Simulation summary

- V3MgN4 (R-3m): r2SCAN volume of the unit cell (hexagonal axes, Z = 3) 217.4 Å³
- Al2GaSe3Br2 (P-3m1): r2SCAN+D4 unit cell volume 431.5 Å³, number of formula units Z 2
- TiTaIn2 (P4/mmm): HSE06 volume of the conventional unit cell (4 atoms) 76.31 Å³, volume per atom 19.08 Å³
- BaHg (Pm-3m): PBE unit cell volume 75.14 Å³, number of atoms in the cell 2
- ScBN2 (Pmm2): rev-vdW-DF2 conventional cell volume 81.66 Å³, number of atoms in the cell 8
- FePt (Imma): r2SCAN unit-cell volume 222.9 Å³, number of formula units Z 8
- InFeHf2 (P4/mmm): PBEsol (remark: doubtful) unit cell volume 72.40 Å³, number of formula units Z 1
- Mg8GeSb (Pmmm): vdW-DF-cx unit cell volume (Z = 1) 239.3 Å³, volume per atom 23.93 Å³